Within r2SCAN+rVV10, TiC(100)/ZrB2(10-11) is found to have a work of interfacial separation of 2.89 J/m2, a shortest nearest-neighbor distance across the interface of 1.63 angstrom and a Φ(TiC) − Φ(ZrB2) of 0.40 eV.

C4H5N3Te [P-1, no. 2] was studied in HSE06+D3(BJ), where its calculated energy band gap equals 3.67 eV.

The (Ge_Si–Al_Si) defect complex in beta-trisilicon tetranitride was studied in HSE06 (remark: Al_Si–Ge_Si(-3) has rearranged away from the named sites; some electrons of Al_Si–Ge_Si(-3) may be the host's own), where its transition level (3-/-) above Ev equals 5.06 eV and its transition level (3-/-) below Ec equals 0.72 eV.

Within r2SCAN, silicon(IV) sulfide (SiS2) [Pna21, no. 33] is found to have an average atomic basin volume of silicon from Bader analysis of 5.9 Å^3 and an average atomic basin volume of sulfur from Bader analysis of 30.3 Å^3.

Within Meep, on r2SCAN with the gap of HSE06, chromic arsenate (CrAsO4) [Pnma, no. 62] is found to have a wire-grid polarization extinction ratio (PER) at 365 nm of 0.0 dB and a transmittance of the wire-grid polarizer at 365 nm of 96 %.

Cu8Zn3Si [P1, no. 1] was studied in r2SCAN, where its Fermi-level DOS projected onto Cu 3d orbitals (per eV per Cu atom) equals 0.080, its Fermi-level DOS projected onto Zn 3d orbitals (per eV per Zn atom) equals 0.007 and its Fermi-level DOS projected onto Si 3p orbitals (per eV per Si atom) equals 0.41.

Pr2ZnGe4 [Pnma, no. 62] was studied in PBEsol (remark: 4f moments left out), where its net spin moment equals 0.00 μB per atom.

Ba5Ga5As [P-6m2] was studied in r2SCAN (remark: metallic, and in good metals electrons carry most of the heat), where its B/G equals 1.56, its longitudinal wave speed cL equals 3.36 km/s, its sound velocity vT (shear mode) equals 1.98 km/s, its average sound speed v_avg equals 2.19 km/s, its ΘD equals 211 K and its minimum lattice contribution to the thermal conductivity equals 0.42 W/(m·K).

S_As in skutterudite cobalt triarsenide (in the growth that favours it most) was studied in r2SCAN with HSE06 band edges (remark: further charges may be stable), where its midgap formation energy equals 0.99 eV.

Within r2SCAN, Be in contact with Ga2AsP(110) is found to have an interfacial energy per unit area (γ_int) of 1.72 J/m2.

BaAl2Sb2O7 [R32, no. 155] was studied in r2SCAN, where its ordinary refractive index equals 1.840 and its refractive index for light polarized along the c axis equals 1.730.

Y3Au2Ge4 [C2/m, no. 12] was studied in r2SCAN, where its shear modulus equals 46.7 GPa, its modulus of elasticity equals 120 GPa, its Poisson ratio equals 0.29, its ρ_calc equals 8.23 g/cm3, its K equals 88.4 GPa and its universal anisotropy index (5G_V/GR + KV/KR − 6) equals 0.54.